compound & symmetry & theory & result \\
\hline
Mo2Nb2Ba3O12 & Fdd2 & r2SCAN & unit-cell volume 2092 Å³; number of formula units Z 8 \\
BaAs2O6 & P-31m & r2SCAN & cell volume V 122.0 Å³; number of formula units Z 1; volume per atom 13.55 Å³ \\
C15 Cr2Nb & Fd-3m & PBE & conventional cell volume 334.4 Å³; number of formula units Z 8; volume per atom 13.93 Å³ \\
InTl2Cs3 & C2/m & PBE & unit cell volume 1224 Å³; number of atoms in the cell 24 \\